[r²SCAN] ScCoC₂ (P4/nmm, #129): average atomic basin volume of scandium from Bader analysis = 9.3 Å^3, average atomic basin volume of cobalt from Bader analysis = 9.9 Å^3, average atomic basin volume of carbon from Bader analysis = 10.4 Å^3
[r2SCAN+U] NaLi₂NpBr₈ (P1̄, #2): average atomic basin volume of sodium from Bader analysis = 10.2 Å^3, average atomic basin volume of lithium from Bader analysis = 4.0 Å^3, average atomic basin volume of neptunium from Bader analysis = 18.7 Å^3, average atomic basin volume of bromine from Bader analysis = 42.2 Å^3
[r2SCAN+rVV10] CsK₂Cu₃P₂ (R3̄m, #166): average atomic basin volume of cesium from Bader analysis = 34.9 Å^3, average atomic basin volume of potassium from Bader analysis = 20.1 Å^3, average atomic basin volume of copper from Bader analysis = 18.8 Å^3, average atomic basin volume of phosphorus from Bader analysis = 29.9 Å^3
[r2SCAN+rVV10] CsAgScCl6 (C2): average atomic basin volume of cesium from Bader analysis = 38.9 Å^3, average atomic basin volume of silver from Bader analysis = 16.9 Å^3, average atomic basin volume of scandium from Bader analysis = 9.7 Å^3, average atomic basin volume of chlorine from Bader analysis = 32.3 Å^3
[r²SCAN] LaCo₂Ge₂ (I4/mmm, #139): average atomic basin volume of lanthanum from Bader analysis = 20.9 Å^3, average atomic basin volume of cobalt from Bader analysis = 14.0 Å^3, average atomic basin volume of germanium from Bader analysis = 18.8 Å^3
[r2SCAN+rVV10] SrCa₈Sb₆ (R3̄, #148): average atomic basin volume of strontium from Bader analysis = 21.5 Å^3, average atomic basin volume of calcium from Bader analysis = 16.6 Å^3, average atomic basin volume of antimony from Bader analysis = 60.1 Å^3
[r2SCAN+rVV10] ordered Cs₀.₅K₁.₅CuP (Pm, #6): average atomic basin volume of cesium from Bader analysis = 35.3 Å^3, average atomic basin volume of potassium from Bader analysis = 22.1 Å^3, average atomic basin volume of copper from Bader analysis = 21.4 Å^3, average atomic basin volume of phosphorus from Bader analysis = 36.5 Å^3
[r2SCAN+U] Cs3NpCl8 (Cc): average atomic basin volume of cesium from Bader analysis = 39.3 Å^3, average atomic basin volume of neptunium from Bader analysis = 17.2 Å^3, average atomic basin volume of chlorine from Bader analysis = 33.5 Å^3
[r²SCAN] Sc₄C₂BiS (P6̄m2, #187): average atomic basin volume of scandium from Bader analysis = 10.4 Å^3, average atomic basin volume of carbon from Bader analysis = 18.7 Å^3, average atomic basin volume of bismuth from Bader analysis = 34.1 Å^3, average atomic basin volume of sulfur from Bader analysis = 23.6 Å^3
[r²SCAN] Cs₂Na₂B₁₀O₁₇ (C2/c, #15): average atomic basin volume of cesium from Bader analysis = 37.0 Å^3, average atomic basin volume of sodium from Bader analysis = 8.6 Å^3, average atomic basin volume of boron from Bader analysis = 1.4 Å^3, average atomic basin volume of oxygen from Bader analysis = 15.7 Å^3
[r²SCAN] Ca₃Mg₉Zn₂ (Immm, #71): average atomic basin volume of calcium from Bader analysis = 16.9 Å^3, average atomic basin volume of magnesium from Bader analysis = 23.3 Å^3, average atomic basin volume of zinc from Bader analysis = 45.1 Å^3
[r²SCAN] Hf₄CoRh₃ (I4/mmm, #139): average atomic basin volume of hafnium from Bader analysis = 13.5 Å^3, average atomic basin volume of cobalt from Bader analysis = 16.6 Å^3, average atomic basin volume of rhodium from Bader analysis = 21.7 Å^3
[r²SCAN] Th₂Tl (I4/mcm, #140): average atomic basin volume of thorium from Bader analysis = 31.8 Å^3, average atomic basin volume of thallium from Bader analysis = 30.1 Å^3
[r²SCAN] CuAl₂ (copper dialuminide) (I4/mmm, #139): average atomic basin volume of copper from Bader analysis = 16.8 Å^3, average atomic basin volume of aluminum from Bader analysis = 12.9 Å^3
[r2SCAN+rVV10] Li3YSc2Te6 (C2/m): average atomic basin volume of lithium from Bader analysis = 4.2 Å^3, average atomic basin volume of yttrium from Bader analysis = 16.0 Å^3, average atomic basin volume of scandium from Bader analysis = 11.9 Å^3, average atomic basin volume of tellurium from Bader analysis = 44.6 Å^3
[r2SCAN+rVV10] Rb₃TbY₂S₆ (C2/m, #12): average atomic basin volume of rubidium from Bader analysis = 27.1 Å^3, average atomic basin volume of terbium from Bader analysis = 16.3 Å^3, average atomic basin volume of yttrium from Bader analysis = 14.6 Å^3, average atomic basin volume of sulfur from Bader analysis = 32.9 Å^3
[r2SCAN+U] Ca2ZnMnO5 (Cmc21): average atomic basin volume of calcium from Bader analysis = 11.4 Å^3, average atomic basin volume of zinc from Bader analysis = 9.9 Å^3, average atomic basin volume of manganese from Bader analysis = 7.2 Å^3, average atomic basin volume of oxygen from Bader analysis = 12.9 Å^3
[r2SCAN+rVV10] RbK₂SnSb₃ (Cm, #8): average atomic basin volume of rubidium from Bader analysis = 31.0 Å^3, average atomic basin volume of potassium from Bader analysis = 24.9 Å^3, average atomic basin volume of tin from Bader analysis = 38.6 Å^3, average atomic basin volume of antimony from Bader analysis = 49.7 Å^3
[r²SCAN] CaMg₂Pd₂As₂ (R3̄m, #166): average atomic basin volume of calcium from Bader analysis = 14.4 Å^3, average atomic basin volume of magnesium from Bader analysis = 5.9 Å^3, average atomic basin volume of palladium from Bader analysis = 24.3 Å^3, average atomic basin volume of arsenic from Bader analysis = 28.2 Å^3
[r²SCAN] Mg₈CuZn₂ (C2/m, #12): average atomic basin volume of magnesium from Bader analysis = 8.8 Å^3, average atomic basin volume of copper from Bader analysis = 48.6 Å^3, average atomic basin volume of zinc from Bader analysis = 47.4 Å^3
[r²SCAN] Cs₂YMg₃F₁₂ (R3̄m, #166): average atomic basin volume of cesium from Bader analysis = 39.4 Å^3, average atomic basin volume of yttrium from Bader analysis = 12.2 Å^3, average atomic basin volume of magnesium from Bader analysis = 4.3 Å^3, average atomic basin volume of fluorine from Bader analysis = 16.2 Å^3
[r²SCAN] Sr2NiAuN (P4/mmm): average atomic basin volume of strontium from Bader analysis = 18.3 Å^3, average atomic basin volume of nickel from Bader analysis = 18.7 Å^3, average atomic basin volume of gold from Bader analysis = 34.0 Å^3, average atomic basin volume of nitrogen from Bader analysis = 14.4 Å^3
[r2SCAN+rVV10] Zn₂InSb₂ (I4/mmm, #139): average atomic basin volume of zinc from Bader analysis = 16.0 Å^3, average atomic basin volume of indium from Bader analysis = 27.5 Å^3, average atomic basin volume of antimony from Bader analysis = 31.6 Å^3
[r²SCAN] half-Heusler yttrium palladium bismuthide: average atomic basin volume of yttrium from Bader analysis = 16.5 Å^3, average atomic basin volume of palladium from Bader analysis = 24.3 Å^3, average atomic basin volume of bismuth from Bader analysis = 33.9 Å^3